PrPd5Zn2 in I4/mmm / PBEsol / ΔH$_{f}$: -0.64 eV per atom
Al$_{4}$Si$_{7}$P$_{5}$ in #115 / r²SCAN / ΔH$_{f}$: -0.34 eV per atom
Pt$_{2}$Bi in #227 / r²SCAN / ΔH$_{f}$: 0.01 eV per atom
Hf3NiH4 in P4/mmm / r²SCAN / ΔH$_{f}$: -0.49 eV per atom
Ag3Sn2Sb in P63/mmc / r²SCAN / ΔH$_{f}$: 0.10 eV per atom
CsGdMo2O8 in P-3m1 / PBE / ΔH$_{f}$: -2.47 eV per atom
K$_{6}$TlP$_{3}$ in #1 / r²SCAN+rVV10 / ΔH$_{f}$: -0.38 eV per atom
BeZnS$_{2}$ in #115 / r²SCAN / ΔH$_{f}$: -1.09 eV per atom